Computed values

Within r2SCAN, La4Rh2Au5 (P2/m) is found to have an interband ε2 (3 eV) of 12 and an interband ε2 (5 eV) of 7.1.

Sc3PdZn8 (R3m) was studied in r2SCAN, where its field gradient Vzz (Pd) equals 1.36 ×10²¹ V/m², its field gradient's asymmetry (Pd) equals 0.00, its quadrupole coupling size (Pd) equals 21.6 MHz and its highest NQR line (Pd) equals 6.49 MHz.

PdTi2S6 (P-1) was studied in r²SCAN+rVV10, where its energy above hull equals 121 meV/atom, its cohesive energy equals 4.64 eV/atom and its density equals 3.77 g/cm³.

Holes in the valence band of SrGaNbO5 (C2/c) was studied in HSE06 with spin–orbit coupling, where its Seebeck coefficient at 900 K (doping 1e+18 per cm³) equals 811 μV/K, its Seebeck coefficient at 900 K (doping 1e+19 per cm³) equals 613 μV/K, its Seebeck coefficient at 900 K (doping 1e+20 per cm³) equals 414 μV/K and its Seebeck coefficient at 900 K (doping 1e+21 per cm³) equals 218 μV/K.

La3NiGa3Ge2 (P-62m) was studied in r2SCAN, where its interband ε2 (0.5 eV) equals 25, its interband ε2 (0.75 eV) equals 23, its interband ε2 (1 eV) equals 26, its interband ε2 (1.25 eV) equals 23, its interband ε2 (1.5 eV) equals 30 and its interband ε2 (2 eV) equals 29.

NaO2Cl (C2/c) was studied in DD-r²SCANH, where its calculated smallest direct gap equals 6.826 eV.

Within r2SCAN, La2Ti2O5S2 (I4/mmm) is found to have a mean Bader charge (La) of 2.01 e, a mean Bader charge (Ti) of 2.32 e, a mean Bader charge (O) of -1.22 e and a mean Bader charge (S) of -1.26 e.

Within r2SCAN, Co8Zn (I4/mmm) is found to have a nearest neighbours (Co–Co) of 2.42 Å and a nearest neighbours (Co–Zn) of 2.53 Å.

Na3Gd(CO3)3 (Ama2) was studied in r2SCAN, where its field gradient Vzz (Gd) equals -2.88 ×10²¹ V/m², its field gradient's asymmetry (Gd) equals 0.45, its quadrupole coupling size (Gd) equals 88.3 MHz and its highest NQR line (Gd) equals 45.6 MHz.

YLaRu2Sn2 (P4mm) was studied in mBEEF, where its calculated band gap equals 0.00 eV.

Within r2SCAN, Th6Mn23-type Yb6Fe23 (Fm-3m) is found to have a plasma frequency of 2.73 eV, a rms Fermi velocity of 1.69 ×10⁵ m/s, a resistivity times mean free path of 21.5 ×10⁻¹⁶ Ω m² and a spin polarisation of current of 77 %.

Within r2SCAN, TbNiAl2 (Cmcm) is found to have a resistivity at 300 K (a) of 14 μΩ cm, a resistivity at 300 K (b) of 28 μΩ cm and a resistivity at 300 K (c) of 32 μΩ cm.

Co3(P2O7)2 (P21/c) was studied in r²SCAN+U, where its formation energy equals -2.03 eV per atom.

Sb on Mo's site in MoO3 (Pna21) was studied in r²SCAN with HSE06 band edges, where its emission width at 300 K (electron capture at charge 0) equals 0.65 eV.

K3NaOs2O9 (P63/mmc) was studied in HSE06, where its calculated band gap equals 0.56 eV.

YNi4B (P6/mmm) was studied in r2SCAN, where its colour CIELAB (L*) equals 83, its colour CIELAB (a*) equals 0.00, its colour CIELAB (b*) equals 4 and its colour CIELAB (C*) equals 4.

Within r²SCAN+U, KFeF4 (Pnma) is found to have a Neel temperature of 145 K, a mean field temperature of 347 K, a Curie Weiss temperature of -353 K, a magnon bandwidth of 36 meV and a fastest magnon speed of 16 km/s. In experiments on KFeF4 (phase not stated), the Néel temperature is 137 K (Mössbauer and neutron diffraction) and the Curie-Weiss temperature is -250 K (approximate value).

Within r2SCAN, Ni6RhPt (P4/mmm) is found to have an electrons per atom (filled shells, Ni 3d) of 8.7, a band centre from the Fermi level (filled shells, Ni 3d) of -2.32 eV, an electrons per atom (filled shells, Rh 4d) of 8.4, a band centre from the Fermi level (filled shells, Rh 4d) of -3.06 eV, an electrons per atom (filled shells, Pt 5d) of 9.1 and a band centre from the Fermi level (filled shells, Pt 5d) of -3.93 eV.

Tl3Bi2AsTe6 (C2/m) was studied in r²SCAN+rVV10, where its energy above hull equals 14 meV/atom, its cohesive energy equals 2.78 eV/atom, its density equals 7.81 g/cm³ and its formation energy with spin-orbit coupling equals -0.201 eV/atom.

NaDyS2 (R-3m) was studied in r2SCAN, where its strongest Raman line equals 220 cm-1 and its mean electronic permittivity equals 4.81.

The point defect C(i)^× in Nb2WMo (P4/mmm) (32-atom supercell, elemental reference states) was studied in HSE06 (remark: doubtful: it includes the strain energy of another functional's geometry), where its formation energy equals -0.23 eV.

Within r²SCAN+rVV10, Fr5PdO2Se (P4/mmm) is found to have a states at the Fermi level of 0.39 per eV per atom.

K3ErOs2O9 (P-3m1) was studied in r2SCAN, where its nearest neighbours (Os–O) equals 1.87 Å, its nearest neighbours (Er–O) equals 2.19 Å and its nearest neighbours (K–O) equals 2.78 Å.

Within r²SCAN+rVV10, CsLaTiS4 (P212121) is found to have a formation energy of -1.95 eV per atom.

Within r²SCAN+rVV10, the Mg(0001)–1L GaSe interface is found to have a unrelaxed work of separation of 0.218 J/m², a spacing of 3.58 Å, a work function of the contact of 3.89 eV and a change of vacuum level on adding the sheet of 0.0216 eV.

Within r2SCAN, SrCa2S3 (Immm) (at 600 K) is found to have a lattice thermal conductivity within one 100 nm grain (a) of 3.4 W/(m K), a lattice thermal conductivity within one 100 nm grain (b) of 3.2 W/(m K) and a lattice thermal conductivity within one 100 nm grain (c) of 2.5 W/(m K).

Within r²SCAN with HSE06's shift, Sb58Te42 glass (at.%) (remark: a learned potential made the glass; this method failed a lab check: Tauc gap, between like materials) is found to have a calculated Tauc gap of 0.410 eV.

L12 TaIr3 (Pm-3m) (at a pressure of 4 GPa) was studied in rMS-RPBEl, where its density of states within about 0.2 eV of the Fermi level equals 0.335 states/eV per atom and its mean Fermi velocity equals 6.418 10⁵ m/s.

Ag2OF3 (P-1) was studied in r²SCAN+rVV10, where its electron effective mass equals 1.30 electron masses.

Within r²SCAN+rVV10, NbRu5PtAl5 (I-4m2) is found to have a calculated band gap of 0.00 eV.

TiNb2Pt (P42/mmc) was studied in r2SCAN, where its interband ε2 (3 eV) equals 14 and its interband ε2 (5 eV) equals 13.

Within r²SCAN+rVV10, Tl2Sn2S5 (C2/c) is found to have a formation energy of -0.51 eV per atom.